Computed values

When the point defect Ag(Hg) in Hg2P2O7·2H2O in P-1, triclinic (site 2i at 0.19 0.23 0.02) is calculated with r²SCAN with HSE06 band edges, the ZPL for capture of a valence-band hole (initial charge state -1) is 1.93 eV. We ran r2SCAN on RhSbO4 in I4_1md, tetragonal and found that its formation enthalpy is -1.30 eV/atom.